DFT results

BSE on r2SCAN predicts that KCdZn2(BO3)2F (space group P-31c) has a linear dichroism in O K-edge XAS of 2.90 Mb and a BSE core-exciton binding energy of the first O K-edge peak of -0.4 eV.